Computed values

Crystal; Symmetry; Method; Remark; Magnetic moment per formula unit [μB]
HfTaTi2O8; C2/m; DFT (LDA); another spin order may be lower; 0.80